Simulation summary

PBEsol run on BrCl4HfITl2 (#8) finished: unit cell volume (Z = 2) = 542.7 Å³, volume per atom = 30.15 Å³
r²SCAN run on AlB2Ni5Sc2 (#127) finished: unit cell volume = 230.4 Å³, number of formula units Z = 2
HSE06 run on CdHgMg4S6 (#156) finished: unit cell volume (Z = 1) = 284.4 Å³
PBEsol run on AgFeRh4Al2 (P4/mmm) finished: unit cell volume (8 atoms) = 109.4 Å³, volume per atom = 13.67 Å³
r²SCAN run on CdHg2Te3 (#5) finished: unit cell volume = 395.2 Å³, number of atoms in the cell = 12, volume per atom = 32.93 Å³
PET-OMat-S+D3(BJ) (machine-learned potential) run on Ga4TeSe3 (P3m1) finished: unit cell volume (8 atoms) = 206.4 Å³
MS2 run on As3B2In2Sb (#1) finished: unit cell volume = 167.5 Å³, number of atoms in the cell = 8, volume per atom = 20.93 Å³
rigid-ion Morse (force field) run on GeO8SiSnZr (#82) finished: unit cell volume (Z = 2) = 247.3 Å³, volume per atom = 10.30 Å³
r²SCAN run on BaZnSbTe4 (Pc) finished: unit cell volume (Z = 8) = 1923 Å³
r²SCAN run on Sc4NiRu (P4/mmm) finished: unit cell volume = 117.6 Å³, number of formula units Z = 1
PBEsol run on CdDy2Ge2 (#127) finished: unit cell volume (10 atoms) = 214.2 Å³
r²SCAN run on Pb2Si7Ge (Cm) finished: unit cell volume = 472.1 Å³, number of formula units Z = 2